Calculated properties

formula & symmetry & theory & mean atomic volume [Å^3/atom] \\
\hline
LiSrCuF$_6$ & P312 & DFT-r2SCAN & 13.1 \\